r²SCAN run on Cu5ZnGa2 (I4/mmm) finished: unscreened intraband plasma energy = 8.58 eV, lowest principal unscreened plasma frequency = 8.41 eV, lowest bulk plasmon energy = 14.93 eV, plasmonic FOM (−Re ε/Im ε) at 633 nm = 0.95, solar-weighted absorptance of an optically thick sample = 23 %, luminous transmittance T_lum for a 10 nm thin film = 27 %
r²SCAN run on La2CuLiSi2 (Amm2, orthorhombic) finished: V/N = 22.3 Å³/atom
r²SCAN+rVV10 run on CePa3Se8 (R-3m, rhombohedral) finished: magnetic polarization J = 0.11 T, spin polarisation at the Fermi level = 100 %
r²SCAN run on YMg4Ag2 (P42/mnm) finished: intraband plasma frequency = 4.82 eV, RMS Fermi velocity = 5.98 ×10⁵ m/s, ρλ = 13.6 ×10⁻¹⁶ Ω m², lowest Drude plasma frequency = 4.39 eV, maximum plasma energy ħω_p = 5.58 eV, resistivity scaling figure of merit ρλ for the best axis = 10.4 ×10⁻¹⁶ Ω m²
r²SCAN run on PVO4 (I41/amd) finished: enthalpy of formation = -2.40 eV/atom
MVS run on Mn2Hg2SeTe3 (P3m1, trigonal) (remark: not the ground state) finished: total magnetic moment per atom = 1.25 μ_B/atom
r²SCAN run on Hf2Rh9Sn (P4/mmm, tetragonal) finished: bandwidth of hyperbolic dispersion = 0.00 eV, avg. Im ε_inter for λ from 800 to 2500 nm = 55
r²SCAN with HSE06 band edges run on NbIr/3C-SiC(001) interface (remark: this method failed its lab check) finished: n-SBH = 0.76 eV, p-SBH = 1.46 eV